Computed values

Fr2ThCdPo4 (C2, #5) was studied in r2SCAN+rVV10, where its heat of formation equals -0.9 eV atom⁻¹. Within RPBE, RuCuAl4 (I422, #97) is found to have a DOS near E_F (about ±0.2 eV) of 0.492 states/eV per atom. Within DFT-r2SCAN, Zr5Bi3As (P63/mcm, #193) is found to have a cell volume per atom of 23 Å3/atom. Within DFT-PBEsol, Pd5HgIn4 (R-3m) is found to have a heat of formation of -0.5 eV atom⁻¹. Ag2BaSiTe4 (I222) was studied in DFT-r2SCAN, where its density equals 5.68 g/cc and its crystal binding energy relative to isolated atoms equals 3.33 eV atom⁻¹. Within r2SCAN+rVV10, InAlS3 (R3m) is found to have a density of 3.68 g/cc and a crystal binding energy relative to isolated atoms of 4.05 eV atom⁻¹. Sc3BSn (Pm-3m) (on the lattice of Sc3BPb) was studied in DFT-PBEsol, where its mean nearest-neighbour distance equals 2.507 Å and its mean distance d_avg of the 12 nearest atoms from the Sn site equals 3.274 Å. Within PBE0@PBE, rock-salt BaSe (Fm-3m, #225) (+0.75% equibiaxial strain in (001)) is found to have a theoretical band-gap energy of 3.4 eV. As measured, unstrained BaSe (Fm-3m) has a band gap of 3.7 eV.